DFT results

| Crystal | Space group | Functional | Remark | Result |
|---|---|---|---|---|
| CaSc2Te4 | P2/m, #10 | HSE06 + SOC | - | undoped Seebeck coefficient at 300 K in the density-of-states scattering model 657 uV/K; undoped Seebeck coefficient at 600 K in the density-of-states scattering model 348 uV/K; undoped Seebeck coefficient at 900 K in the density-of-states scattering model 233 uV/K |
| Ag2VO2(PO4) | C2/m | r2SCAN + SOC | The holes are so heavy that they may hop rather than move in bands, which the calculation assumes | undoped Seebeck coefficient at 900 K in the density-of-states scattering model -540 uV/K |
| 2H-MoSe2 | P63/mmc | HSE06 + SOC | - | undoped Seebeck coefficient at 900 K in the density-of-states scattering model 426 uV/K |
| Sr2CaBN3 | P4/mmm, #123 | HSE06 + SOC | - | undoped Seebeck coefficient at 900 K in the density-of-states scattering model -911 uV/K |
| chalcopyrite MgGeSb2 | - | HSE06 + SOC | - | undoped Seebeck coefficient at 600 K in the density-of-states scattering model 190 uV/K; undoped Seebeck coefficient at 900 K in the density-of-states scattering model 198 uV/K |
| InAlSe2 | I4/mcm | r2SCAN + SOC | The undoped crystal's own electrons and holes change the coefficient by 10 μV/K or more up to 10²¹ per cm³ at 300 K, up to 10²¹ at 600 K and up to 10²¹ at 900 K, and the second set's often at heavier doping and lower temperature too. Those values, of which some even have their sign reversed, hang on the overlap, and on giving electrons and holes the same relaxation time. r2SCAN can close a real gap. HSE06 gives these bands no gap | undoped Seebeck coefficient at 300 K in the density-of-states scattering model -20 uV/K; undoped Seebeck coefficient at 600 K in the density-of-states scattering model -47 uV/K; undoped Seebeck coefficient at 900 K in the density-of-states scattering model -63 uV/K |
| half-Heusler MgCuBi | F-43m | HSE06 + SOC | - | undoped Seebeck coefficient at 300 K in the density-of-states scattering model -2 uV/K; undoped Seebeck coefficient at 600 K in the density-of-states scattering model -4 uV/K; undoped Seebeck coefficient at 900 K in the density-of-states scattering model -6 uV/K |
| Ba2Zn2P2O | C2/m, #12 | HSE06 + SOC | - | undoped Seebeck coefficient at 900 K in the density-of-states scattering model -885 uV/K |
| SrGa2Te4 | Cccm | r2SCAN + SOC | The undoped crystal's own electrons and holes change the coefficient by 10 μV/K or more up to 10¹⁸ per cm³ at 600 K and up to 10¹⁹ at 900 K, and the second set's often at heavier doping and lower temperature too. Those values, of which some even have their sign reversed, hang on the gap, and on giving electrons and holes the same relaxation time. r2SCAN usually makes a gap too narrow. HSE06 gives these bands a gap of 0.85 eV | undoped Seebeck coefficient at 300 K in the density-of-states scattering model -831 uV/K; undoped Seebeck coefficient at 600 K in the density-of-states scattering model -461 uV/K; undoped Seebeck coefficient at 900 K in the density-of-states scattering model -322 uV/K |
| GaAl2As3 | Cc, #9 | HSE06 + SOC | - | undoped Seebeck coefficient at 900 K in the density-of-states scattering model -341 uV/K |
| BaZnPF | P4/nmm | r2SCAN + SOC | The undoped crystal's own electrons and holes change the coefficient by 10 μV/K or more up to 10¹⁸ per cm³ at 600 K and up to 10¹⁹ at 900 K, and the second set's often at heavier doping and lower temperature too. Those values hang on the gap, and on giving electrons and holes the same relaxation time. r2SCAN usually makes a gap too narrow. HSE06 gives these bands a gap of 1.19 eV | undoped Seebeck coefficient at 600 K in the density-of-states scattering model -591 uV/K; undoped Seebeck coefficient at 900 K in the density-of-states scattering model -410 uV/K |
| Ba2YGaTe5 | Cmc21 | HSE06 + SOC | - | undoped Seebeck coefficient at 600 K in the density-of-states scattering model -505 uV/K; undoped Seebeck coefficient at 900 K in the density-of-states scattering model -382 uV/K |
| tetragonal ZrOS | P4/nmm | r2SCAN + SOC | - | undoped Seebeck coefficient at 600 K in the density-of-states scattering model -619 uV/K; undoped Seebeck coefficient at 900 K in the density-of-states scattering model -491 uV/K |
| Ag2HgGeTe2S2 | C2, #5 | HSE06 + SOC | - | undoped Seebeck coefficient at 600 K in the density-of-states scattering model -634 uV/K; undoped Seebeck coefficient at 900 K in the density-of-states scattering model -420 uV/K |
| Y3Ag3SnS8 | R-3m, #166 | r2SCAN + SOC | The undoped crystal's own electrons and holes change the coefficient by 10 μV/K or more up to 10¹⁹ per cm³ at 600 K and up to 10²⁰ at 900 K, and the second set's often at heavier doping and lower temperature too. Those values, of which some even have their sign reversed, hang on the gap, and on giving electrons and holes the same relaxation time. r2SCAN usually makes a gap too narrow. HSE06 gives these bands a gap of 1.05 eV | undoped Seebeck coefficient at 300 K in the density-of-states scattering model -628 uV/K; undoped Seebeck coefficient at 600 K in the density-of-states scattering model -329 uV/K; undoped Seebeck coefficient at 900 K in the density-of-states scattering model -242 uV/K |
| AuGaO2 | R-3m, #166 | r2SCAN + SOC | The undoped crystal's own electrons and holes change the coefficient by 10 μV/K or more up to 10¹⁸ per cm³ at 300 K, up to 10²⁰ at 600 K and up to 10²⁰ at 900 K, and the second set's often at heavier doping and lower temperature too. Those values hang on the gap, and on giving electrons and holes the same relaxation time. r2SCAN usually makes a gap too narrow. HSE06 gives these bands a gap of 0.94 eV | undoped Seebeck coefficient at 300 K in the density-of-states scattering model -286 uV/K; undoped Seebeck coefficient at 600 K in the density-of-states scattering model -182 uV/K; undoped Seebeck coefficient at 900 K in the density-of-states scattering model -147 uV/K |